First-principles data

* orthorhombic NbPd3Te3 in Pnma, No. 62: r2SCAN+rVV10 net moment 0.00 μB/formula unit
* orthorhombic PrLuO3 in Pnma, No. 62: PBE (remark: 4f moments left out) net moment 0.00 μB/formula unit
* monoclinic zinc molybdenum oxide: r2SCAN+rVV10 net moment 0.00 μB/formula unit
* K2GeH2 in P-1: r²SCAN net moment 0.00 μB/formula unit
* BeWN2 in R3m: B3LYP net moment 0.00 μB/formula unit
* tetragonal Na2LiBiO4 in P4_2/mnm, No. 136: r2SCAN+rVV10 net moment 0.00 μB/formula unit
* cubic CrCu3Te4 in P-43m, No. 215: PBEsol (remark: other calculations of this phase find no net moment) net moment 1.00 μB/formula unit
* K2NaP in P63/mmc: LAK net moment 0.00 μB/formula unit
* rhombohedral NaDyS2 in R-3m, No. 166: TM (remark: other calculations of this phase find no net moment) net moment 5.0 μB/formula unit
* hexagonal KNa3Al4Si4O16 in P6_3, No. 173: r2SCAN+rVV10 net moment 0.00 μB/formula unit
* trigonal La3Br2 in P-3m1, No. 164: r2SCAN+rVV10 (remark: the magnetic order is undecided) net moment 0.00 μB/formula unit
* triclinic Ag2AuIrCl8 in P-1, No. 2: r2SCAN+rVV10 net moment 0.00 μB/formula unit
* Na2CeCuCl8 in P-1: r2SCAN+U+rVV10 net moment 0.00 μB/formula unit
* orthorhombic ScHf2Pt3SnGeBi in Imm2, No. 44: r²SCAN net moment 0.00 μB/formula unit
* colquiriite-type LiCaVF6 in P-31c: mBJ net moment 2.00 μB/formula unit
* tetragonal RbInAl2Te4 in I422, No. 97: r2SCAN+rVV10 net moment 0.00 μB/formula unit